Calculated properties

YRuZn (space group P-6m2, No. 187)
functional: PET-OMAD-S (machine-learned potential)
unit cell volume: 56.04 Å³
number of atoms in the cell: 3

InAlPSb (space group Pmm2, No. 25)
functional: MACE-MPA-0 (machine-learned potential)
unit cell volume (4 atoms): 110.5 Å³

Ba2ZnTcO6 (space group Fm-3m, No. 225)
functional: r²SCAN
volume of the unit cell (Z = 4): 527.6 Å³

LiAg6Ni4O12 (space group P2/m, No. 10)
functional: r²SCAN
cell volume V (Z = 1): 257.8 Å³

La2Au3Sn6 (space group I4mm, No. 107)
functional: PBEsol
cell volume V (22 atoms): 551.4 Å³
volume per atom: 25.07 Å³

ZnHgSe2 (space group P-4m2, No. 115)
functional: PBE
unit-cell volume: 107.8 Å³
number of formula units Z: 1
volume per atom: 26.96 Å³

HfZr3Sn2S4Se8 (space group Cm)
functional: rev-vdW-DF2
volume of the unit cell: 880.4 Å³
number of formula units Z: 2

Rb2MoHgF6 (space group Fm-3m, No. 225)
functional: SevenNet-l3i5 (machine-learned potential)
volume of the conventional unit cell: 925.3 Å³
number of formula units Z: 4

HfTi2N2 (space group Immm, No. 71)
functional: PET-OMAD-S (machine-learned potential)
cell volume: 120.3 Å³
number of formula units Z: 2

Cs2RbAlF6 (space group Fm-3m, No. 225)
functional: SCAN+rVV10
unit cell volume (Z = 4): 716.6 Å³

Fe3O5 (space group C2/c, No. 15)
functional: r2SCAN+U
unit cell volume: 329.3 Å³
number of formula units Z: 4

Ga3PNSb (space group Cm)
functional: PBEsol
unit cell volume (12 atoms): 227.3 Å³

Ti3AuAl2 (space group P4/mmm, No. 123)
functional: EAM (force field)
unit cell volume (Z = 1): 106.2 Å³

LaNi (space group Cmcm, No. 63)
functional: vdW-DF-cx
volume of the unit cell: 174.9 Å³
number of formula units Z: 4
volume per atom: 21.86 Å³

YHfPt6 (space group Amm2, No. 38)
functional: PBEsol
cell volume (Z = 6): 778.7 Å³
volume per atom: 16.22 Å³

Ru2Ir (space group Immm, No. 71)
functional: MACE-MPA-0 (machine-learned potential)
volume of the unit cell (Z = 2): 85.24 Å³
volume per atom: 14.21 Å³

TiPdNiIn (space group F-43m, No. 216)
functional: OFR2
volume of the conventional unit cell (Z = 4): 241.0 Å³

Li2TaVO6 (space group P4/m, No. 83)
functional: BLYP+U
unit-cell volume (Z = 1): 110.4 Å³

FrPb2Cl5 (space group I4/mcm, No. 140)
functional: r2SCAN+rVV10
unit cell volume (32 atoms): 977.3 Å³

BaSrTi2O6 (BST50) (space group C2/c, No. 15)
functional: HSE06
cell volume: 668.0 Å³
number of atoms in the cell: 40

Al2TeS4 (space group C2/m, No. 12)
functional: r2SCAN+rVV10
cell volume V (14 atoms): 324.7 Å³

Fe2O(AsO4) (space group I4_1/amd, No. 141)
functional: r²SCAN
cell volume (Z = 4): 386.9 Å³

Cs2K2ZnP2 (space group R-3m, No. 166)
functional: r²SCAN
conventional cell volume (hexagonal axes): 813.0 Å³
number of formula units Z: 3
volume per atom: 38.71 Å³

Ce2O2IBr (space group P4mm)
functional: r2SCAN+U
cell volume V (6 atoms): 148.5 Å³

SrMn3GaAl7Te16 (space group P1, No. 1)
functional: HSE06
volume of the conventional unit cell (Z = 1): 929.3 Å³

SrBaRhO4 (space group I4mm, No. 107)
functional: PBEsol
conventional cell volume: 199.5 Å³
number of formula units Z: 2

Ti4NbC3N2 (space group R-3m, No. 166)
functional: PBEsol
volume of the conventional unit cell (hexagonal axes, 30 atoms): 297.0 Å³

LiLu4AlS8 (space group F-43m, No. 216)
functional: MACE-MPA-0 (machine-learned potential)
volume of the unit cell (56 atoms): 1287 Å³

NbVWMo3 (space group P2_1/m, No. 11)
functional: r²SCAN
cell volume: 187.6 Å³
number of formula units Z: 2

ZrTi3Si4 (space group Cmc2_1, No. 36)
functional: r²SCAN
conventional cell volume (32 atoms): 497.8 Å³
volume per atom: 15.56 Å³

PbZrO3 (lead zirconate) (space group P4mm, No. 99)
functional: MACE-MPA-0 (machine-learned potential)
unit cell volume: 75.97 Å³
number of atoms in the cell: 5
volume per atom: 15.19 Å³

Mo2VCr2N5 (space group R3m, No. 160)
functional: PBEsol
remark: doubtful
unit cell volume (hexagonal axes, 30 atoms): 271.7 Å³
volume per atom: 9.057 Å³